Computed values

formula; space group; system; theory; remark; result
SrGa2O4; P21/c; Ga on Sr's site, site 4e at 0.22 0.61 0.23, in the growth that favours it most; r²SCAN with HSE06 band edges; -; "formation energy at the VBM for charge state 0 2.27 eV; formation energy at the VBM for charge state -1 5.42 eV"
ScSbSe3; R3m; point defect Se_i, growth conditions giving the lowest defect formation energy; r²SCAN+rVV10 with HSE06 band edges; further charges may be stable; "formation energy at the VBM for charge state 0 1.69 eV; formation energy at the VBM for charge state -2 2.42 eV"
ScCuSrSe3; P21/m; point defect Ni_Sc, growth conditions giving the lowest defect formation energy; r²SCAN with HSE06 band edges; further charges may be stable; "formation energy at the VBM for charge state -1 1.23 eV; formation energy at the VBM for charge state -2 2.89 eV; formation energy at the VBM for charge state -3 4.51 eV"
defect chalcopyrite CdAl2Te4; I-4; interstitial Te, in the growth that favours it most; r²SCAN+rVV10 with HSE06 band edges; further charges may be stable; formation energy at the VBM for charge state -2 6.44 eV